Calculated properties

At the LDA level, VTaSi2 (Pmmm) shows a cell volume V (4 atoms) of 55.39 Å³.